Calculations on YCd2Ga2 (space group I4/mmm) with DFT-r2SCAN yield a formation energy of -0.24 eV per atom.

With r²SCAN+rVV10, we obtain for Ba4Pd2Bi5 (space group No. 10) a states at the Fermi level of 0.42 per eV per atom.

Calculations on CoPdAs (space group No. 216) with WC yield a reflectance at 589 nm of 39.71 %, a refractive index at 589 nm of 2.831, an extinction coefficient at 589 nm of 2.026, a refractive index at 193 nm of 2.330 and an extinction coefficient at 193 nm of 1.644.

With perturbation theory (r²SCAN), we obtain for cesium nitrate (CsNO3) (space group No. 59) an electronic permittivity, as AMSET was given it of 2.5.